Task: estimate the r²SCAN result for monoclinic NbS$_4$Se$_2$Ta$_2$ (Cm, monoclinic).
Answer: volume of the conventional unit cell (18 atoms) 391.3 Å³ and volume per atom 21.74 Å³

Task: estimate the HSEsol result for wolframite-type MgWO4 (P2/c).
Answer: volume of the conventional unit cell (Z = 2) 128.3 Å³

Q: What does PET-MAD-S 1.6+D3(BJ) (machine-learned potential) give for Li2O (Fm-3m)?
A: The volume of the conventional unit cell (12 atoms) is 92.81 Å³.

Q: What does r²SCAN give for cubic GeHf (F-43m, cubic)?
A: The volume of the conventional unit cell is 222.3 Å³ and the number of formula units Z is 4.